{"compound": "ZnGa6SnAs8", "space_group": "F-43m", "method": "r²SCAN+rVV10", "magnetic moment per formula unit [μB]": 0.00}
{"compound": "NiCu2Se3", "space_group": "P-6m2, No. 187", "method": "r2SCAN", "remark": "another spin order may be lower", "magnetic moment per formula unit [μB]": 1.10}
{"compound": "AlLi", "space_group": "Pm-3m, No. 221", "method": "r2SCAN", "magnetic moment per formula unit [μB]": 0.00}
{"compound": "CoMn3", "space_group": "Cmcm, No. 63", "method": "r2SCAN", "magnetic moment per formula unit [μB]": 4.47}